formula, space group, system, theory, result
BaMnO3, P63cm, at 600 K, r²SCAN+U, median group velocity of heat-carrying phonons along the direction of lowest thermal conductivity 1.8 km s⁻¹; median lifetime of phonons carrying heat along the worst-conducting direction 2.2 ps
Sr2InRh3O8, "R3m, No. 160", 600 K, r²SCAN, median group velocity of heat-carrying phonons along the direction of lowest thermal conductivity 2.8 km s⁻¹; median lifetime of phonons carrying heat along the worst-conducting direction 2.4 ps
Pt2AlCrO8, "Immm, No. 71", 600 K, r²SCAN, median group velocity of heat-carrying phonons along the direction of lowest thermal conductivity 2.4 km s⁻¹; median lifetime of phonons carrying heat along the worst-conducting direction 9.6 ps
BSeF, "P3m1, No. 156", 300 K, r²SCAN+rVV10, v_median of heat-carrying phonons 4.1 km s⁻¹
CaYbH2Cl2, "P4mm, No. 99", 600 K, r²SCAN, median group velocity of heat-carrying phonons along the direction of lowest thermal conductivity 1.4 km s⁻¹; median lifetime of phonons carrying heat along the worst-conducting direction 4.2 ps
FeV2O6, C2/m, at 600 K, r²SCAN+U, median group velocity of heat-carrying phonons along the direction of lowest thermal conductivity 1.9 km s⁻¹; median lifetime of phonons carrying heat along the worst-conducting direction 0.82 ps
Ba2SrAl2As4, C2/m, at 600 K, r²SCAN+rVV10, median v_g of heat-carrying phonons along the κ_max direction 1.4 km s⁻¹; median relaxation time of heat-carrying phonons along the highest-κ direction 4.2 ps
Sr5Si2P6, "Pbam, No. 55", 300 K, r²SCAN+rVV10, median group velocity of heat-carrying phonons along the direction of lowest thermal conductivity 2.2 km s⁻¹; median lifetime of phonons carrying heat along the worst-conducting direction 16 ps